DFT results

Nb5Ag (Cmmm); HSE06 hybrid DFT; volume of the conventional unit cell: 213.1 Å³; number of atoms in the cell: 12; volume per atom: 17.76 Å³
CoFe (Cmmm); DFT-LDA; volume of the conventional unit cell: 42.58 Å³; number of formula units Z: 2
BaBiAsB2O7 (R3); MS-PBEl; volume of the conventional unit cell (hexagonal axes, 36 atoms): 504.2 Å³
ScCo8Ru8InAl14 (P-4m2); r2SCAN meta-GGA; volume of the conventional unit cell: 410.9 Å³; number of formula units Z: 1
Rb4HFBr2 (P2/m); SevenNet-0 (machine-learned potential); volume of the conventional unit cell (8 atoms): 275.8 Å³
Pd8Ga2Ge (Immm); r2SCAN meta-GGA; volume of the conventional unit cell: 330.4 Å³; number of atoms in the cell: 22; volume per atom: 15.02 Å³
AgUF6 (P4_2/mcm); r2SCAN+U; volume of the conventional unit cell: 255.4 Å³; number of atoms in the cell: 16; volume per atom: 15.96 Å³
Cs2TaNbO6 (P4/mmm); MACE-MPA-0 (machine-learned potential); volume of the conventional unit cell (10 atoms): 144.4 Å³
WZn3 (Pm-3m); SevenNet-0 (machine-learned potential); volume of the conventional unit cell: 57.93 Å³; number of atoms in the cell: 4
GaNbC2 (P6_3mc); GGA-PBE; volume of the conventional unit cell: 111.0 Å³; number of atoms in the cell: 8
BaSrHfTiO6 (F-43m); MACE-MPA-0 (machine-learned potential); volume of the conventional unit cell: 543.3 Å³; number of formula units Z: 4
In5N2As3 (C2); LAK; volume of the conventional unit cell: 469.4 Å³; number of atoms in the cell: 20
Gd3BiO7 (P-1); r2SCAN meta-GGA; volume of the conventional unit cell (Z = 2): 315.9 Å³
AgInSnS4 (Imma); r2SCAN meta-GGA; volume of the conventional unit cell (28 atoms): 634.2 Å³
Sc2YS (R-3m); DFT-LDA; volume of the conventional unit cell (hexagonal axes, Z = 3): 264.3 Å³; volume per atom: 22.03 Å³
Au2HfO5 (P-1); r2SCAN meta-GGA; volume of the conventional unit cell: 210.1 Å³; number of atoms in the cell: 16
SrFe2O4 (R-3m); r2SCAN+U; volume of the conventional unit cell (hexagonal axes, Z = 6): 557.8 Å³; volume per atom: 13.28 Å³
PbO (R3m); optB86b-vdW; volume of the conventional unit cell (hexagonal axes): 110.3 Å³; number of formula units Z: 3
Na2ZnGe2Se6 (I4/mcm); BEEF-vdW; volume of the conventional unit cell: 1222 Å³; number of formula units Z: 4
potassium metaborate (R-3c); revPBE+D3; volume of the conventional unit cell (hexagonal axes, Z = 18): 1046 Å³; volume per atom: 14.53 Å³
Na2Bi2O2SSe (P4mm); rVV10; volume of the conventional unit cell: 158.6 Å³; number of formula units Z: 1; volume per atom: 19.83 Å³
Cu4O3 (I4_1/amd); revPBE+D3; volume of the conventional unit cell: 333.8 Å³; number of formula units Z: 4
CsKF2 (P4/mmm); PBE+D3; volume of the conventional unit cell: 97.88 Å³; number of formula units Z: 1; volume per atom: 24.47 Å³
Pt4Zn3Ge5 (P-43m); r2SCAN meta-GGA; volume of the conventional unit cell: 211.4 Å³; number of formula units Z: 1
PaOs3B (P6_3/mmc); r2SCAN+rVV10; volume of the conventional unit cell: 443.7 Å³; number of formula units Z: 6
RbKAgNbO4 (I-4); r2SCAN+D3(BJ)-ATM; volume of the conventional unit cell: 318.8 Å³; number of atoms in the cell: 16
NaAl(CO3)2 (R-3); r2SCAN meta-GGA; volume of the conventional unit cell (hexagonal axes): 290.7 Å³; number of atoms in the cell: 30
Hf2NbTiN4 (Pmm2); SevenNet-0 (machine-learned potential); volume of the conventional unit cell (Z = 1): 88.78 Å³; volume per atom: 11.10 Å³
HgIn2Se4 (I-4); revPBE; volume of the conventional unit cell: 448.1 Å³; number of formula units Z: 2
TaPdZn2 (P4/mmm); r2SCAN meta-GGA; volume of the conventional unit cell (Z = 1): 59.40 Å³; volume per atom: 14.85 Å³
MgWPt2 (P4/mmm); r2SCAN meta-GGA; volume of the conventional unit cell (4 atoms): 61.75 Å³; volume per atom: 15.44 Å³
AcWN3 (R3c); r2SCAN meta-GGA; volume of the conventional unit cell (hexagonal axes, 30 atoms): 407.7 Å³